At the HSE06 level, the (010) surface of Sc2Se3 (scandium(III) selenide) (P21/m, No. 11) (13.3 Å thick film) shows a calculated min. direct gap of 2.152 eV. In experiments on bulk Sc2Se3 (Fddd), the band gap is 2.13 eV.

At the r2SCAN with HSE06 band edges level, scandium-site magnesium in SrSc2(SeO3)4 (P-1, No. 2) (Wyckoff position 1b at (0, 0, 0.5), most favourable chemical potential limit for the defect) (remark: further charges may be stable) shows a charge-state -1 formation energy (E_F at the VB maximum) of 2.32 eV.

At the r2SCAN level, Ca2Cu3InGa4 (P-4m2, No. 115) shows an interband ε_2 at 0.5 eV of 85, an interband ε_2 at 0.75 eV of 40, an interband ε_2 at 1 eV of 23, an interband ε_2 at 1.25 eV of 17, an interband ε_2 at 1.5 eV of 15 and an interband ε_2 at 2 eV of 16.

According to PBEsol, zinc-site magnesium in La2PdZn (P21/m, No. 11) (1/8 substitution) has a substitutional energy of 0.71 eV.